LuTlSe2 (R-3m); vdW-DF-cx; unit cell volume (hexagonal axes, Z = 3): 325.0 Å³
SnAl2GaLa2 (Ama2); r2SCAN meta-GGA; unit cell volume: 1234 Å³; number of atoms in the cell: 48
Ga3AgY (I-4m2); r2SCAN meta-GGA; unit cell volume (10 atoms): 189.6 Å³; volume per atom: 18.96 Å³
In2AlBAs4 (Amm2); PET-OMAD-S (machine-learned potential); unit cell volume: 364.6 Å³; number of atoms in the cell: 16
AuAgF6 (P-3); DFT (PBEsol); unit cell volume: 400.5 Å³; number of formula units Z: 3
SnLiBr3 (R3c); r²SCAN+rVV10; unit cell volume (hexagonal axes): 862.2 Å³; number of formula units Z: 6; volume per atom: 28.74 Å³
TiInYO5 (Pnma); r2SCAN meta-GGA; unit cell volume: 396.8 Å³; number of atoms in the cell: 32
InRh2Nb2 (I4/mmm); PET-MAD-S 1.6 (machine-learned potential); unit cell volume: 168.7 Å³; number of formula units Z: 2